Computed values

cubic aluminum phosphide by HSE06 with spin-orbit coupling where it matters, at 300 K => HSE06 hole DOS mass 1.58 m_0
Zn4In2As3I5 (Cmm2) by hybrid DFT (HSE06) => HSE06 hole DOS mass 1.04 m_0, conduction-band DOS effective mass from HSE06 0.19 m_0, HSE06 hole complexity factor 1.8, m_h* in the lightest direction (HSE06) 0.27 m_0, largest principal hole effective mass (HSE06) 4.98 m_0, HSE06 minimum direct VB1–VB2 splitting near the VBM 0.27 eV